Computed values

SnGeSi$_{4}$ (space group Cm, no. 8) by DFT-PBEsol → volume of the conventional unit cell 585.8 Å³, number of atoms in the cell 24
SiGe9 (space group Imm2) by DFT-PBE → unit-cell volume 468.8 Å³, number of formula units Z 2